1. RuPt (P4/mmm): WC unit cell volume 28.51 Å³, number of atoms in the cell 2
2. La2Pd2Si3Ge (Amm2): r2SCAN unit cell volume 320.2 Å³, number of formula units Z 2
3. Pt4AgLiIn2 (P4/mmm): PET-OMat-S (machine-learned potential) unit-cell volume 132.4 Å³, number of atoms in the cell 8, volume per atom 16.55 Å³
4. CrBO3 (R-3c): r2SCAN volume of the unit cell (hexagonal axes, 30 atoms) 260.2 Å³, volume per atom 8.672 Å³
5. CoNi3Sn4 (R3): RPBE conventional cell volume (hexagonal axes, Z = 3) 406.9 Å³
6. CaVGe3 (P6_3/mmc): r²SCAN+D3(BJ)-ATM unit cell volume (Z = 2) 183.7 Å³
7. CsZnBiBr6 (P312): r²SCAN+D3(BJ) volume of the unit cell 350.1 Å³, number of formula units Z 1
8. willemite-II trisilicon tetranitride: SevenNet-0+D3(BJ) (machine-learned potential) cell volume V (Z = 4) 267.7 Å³, volume per atom 9.562 Å³